With PET-OMat-S (machine-learned potential), we obtain for CdPb4S4Se in Cm a volume of the unit cell of 528.3 Å³, a number of atoms in the cell of 20 and a volume per atom of 26.41 Å³.

With HSE06+D3(BJ), we obtain for Sn3ZrS8 in R-3m a volume of the unit cell (hexagonal axes, 36 atoms) of 793.1 Å³ and a volume per atom of 22.03 Å³.

With DFT-PBE, we obtain for BiSn in R-3m a volume of the unit cell (hexagonal axes, Z = 3) of 181.5 Å³ and a volume per atom of 30.25 Å³.

With EAM (force field), we obtain for CuAg3 in R-3m a volume of the unit cell (hexagonal axes) of 379.9 Å³ and a number of atoms in the cell of 24.

With DFT-HSE06, we obtain for LiHTe in Ama2 a volume of the unit cell (12 atoms) of 281.2 Å³ and a volume per atom of 23.43 Å³.

Calculations on Nd2O2Te (neodymium oxytelluride) in P-3m1 with r2SCAN+D3(BJ) yield a volume of the unit cell (Z = 1) of 103.7 Å³.

Calculations on VMoSe4 in P-6m2 with DFT (LDA) (remark: doubtful) yield a volume of the unit cell (6 atoms) of 112.9 Å³ and a volume per atom of 18.82 Å³.

With DFT-HSE06, we obtain for WRhPt in Imm2 a volume of the unit cell of 87.37 Å³, a number of atoms in the cell of 6 and a volume per atom of 14.56 Å³.

Calculations on K2Ta2Se3S in P3m1 with DFT (LDA) yield a volume of the unit cell of 164.9 Å³ and a number of atoms in the cell of 8.

Calculations on TiZr2Ge2C2 in P-3m1 with DFT-PBEsol yield a volume of the unit cell (Z = 1) of 104.0 Å³.

Calculations on ZrBi6O12 in P1 with DFT-HSE06 yield a volume of the unit cell of 285.6 Å³ and a number of formula units Z of 1.

With DFT-PBEsol, we obtain for MgAgCl3 in R-3 a volume of the unit cell (hexagonal axes) of 645.0 Å³ and a number of formula units Z of 6.

Calculations on AlInGa2Sb4 in Pm with PET-MAD-S 1.6 (machine-learned potential) yield a volume of the unit cell of 244.4 Å³ and a number of atoms in the cell of 8.

With r2SCAN+rVV10, we obtain for Ag2SiS3 in Cc a volume of the unit cell of 484.6 Å³, a number of formula units Z of 4 and a volume per atom of 20.19 Å³.

Calculations on Lu2HgTiO6 in R3 with DFT-r2SCAN yield a volume of the unit cell (hexagonal axes, Z = 3) of 399.9 Å³ and a volume per atom of 13.33 Å³.

With DFT-PBEsol, we obtain for CdHg2ZnTe4 in Pmm2 a volume of the unit cell (8 atoms) of 262.8 Å³.

With GFN1-xTB (tight binding), we obtain for AlAs (aluminum arsenide) a volume of the unit cell of 173.5 Å³ and a number of formula units Z of 4.

With PET-OMAD-S (machine-learned potential), we obtain for PdPtTi6 in Pm-3 a volume of the unit cell of 124.0 Å³, a number of formula units Z of 1 and a volume per atom of 15.50 Å³.

With DFT-r2SCAN, we obtain for NiPd6Hg5 in P4/mmm a volume of the unit cell of 1202 Å³ and a number of atoms in the cell of 72.

Calculations on C5H4BrCl2CuN in C2/c with r2SCAN+rVV10 yield a volume of the unit cell of 1646 Å³ and a number of atoms in the cell of 112.

With DFT-r2SCAN, we obtain for LaTl3Te2O9 in P6_3/mmc a volume of the unit cell (30 atoms) of 495.6 Å³.

Calculations on GaPtBa in P2_13 with DFT-r2SCAN yield a volume of the unit cell (12 atoms) of 324.7 Å³.

Calculations on Co3PtPd2O6 in C2/m with DFT (LDA) yield a volume of the unit cell of 234.9 Å³, a number of formula units Z of 2 and a volume per atom of 9.787 Å³.

Calculations on InSb3Se2Te4 in Cm with DFT-PBE yield a volume of the unit cell of 652.0 Å³ and a number of formula units Z of 2.

With DFT-HSE06, we obtain for VNa3Te4 in R3m a volume of the unit cell (hexagonal axes) of 742.4 Å³ and a number of formula units Z of 3.

With DFT-r2SCAN, we obtain for CuLiO in I4/mmm a volume of the unit cell (Z = 8) of 269.3 Å³.

Calculations on Pb2BeMgP2As2 in P1 with SG4 yield a volume of the unit cell (Z = 1) of 194.0 Å³ and a volume per atom of 24.25 Å³.

With DFT-r2SCAN, we obtain for AlIrRhZr in F-43m a volume of the unit cell (16 atoms) of 252.0 Å³.

With DFT-HSE06, we obtain for PtCa4P2 in R-3m a volume of the unit cell (hexagonal axes, Z = 3) of 515.1 Å³.

Calculations on Al2Ga3ScN6 in C222 with DFT-PBEsol yield a volume of the unit cell (24 atoms) of 276.5 Å³.

Calculations on CuLaCa2 in P4mm with r2SCAN+SOC yield a volume of the unit cell of 129.7 Å³, a number of atoms in the cell of 4 and a volume per atom of 32.42 Å³.

Calculations on Zn3Ir2Ru2Mo3 in C2/m with DFT-r2SCAN yield a volume of the unit cell of 1145 Å³ and a number of formula units Z of 8.